Simulation summary

Rb2Lu3AuO6 (R-3m) was studied in DFT-HSE06, where its total magnetic moment per atom equals 0.00 μB/atom. Within r²SCAN+rVV10, D03 PrMg3 (remark: 4f moments left out) is found to have a total magnetic moment per atom of 0.00 μB/atom. Within DFT-r2SCAN, ZrPt3 (I4/mmm) is found to have a total magnetic moment per atom of 0.00 μB/atom. CaZnOS (P6_3mc) was studied in r²SCAN+rVV10, where its total magnetic moment per atom equals 0.00 μB/atom. ZrBr (R-3m) was studied in r²SCAN+rVV10, where its total magnetic moment per atom equals 0.00 μB/atom. Within DFT-HSE06, Cd2SiO4 (Fddd) is found to have a total magnetic moment per atom of 0.00 μB/atom. Within DFT-r2SCAN, CaNi2Si (P63/mmc) is found to have a total magnetic moment per atom of 0.00 μB/atom. Within DFT-r2SCAN, VReGe2As2 (P21/m) is found to have a total magnetic moment per atom of 0.00 μB/atom. Within r²SCAN+U+rVV10, MnCl3 (C2/c) is found to have a total magnetic moment per atom of 1.00 μB/atom. Zr3Ru2Pd (P-3m1) was studied in DFT-PBE, where its total magnetic moment per atom equals 0.00 μB/atom. Within r²SCAN+D4, (PSBr3)2(Br2) (P-1) is found to have a total magnetic moment per atom of 0.00 μB/atom. NiMnS2 (P3m1) was studied in DFT-r2SCAN, where its total magnetic moment per atom equals 0.00 μB/atom.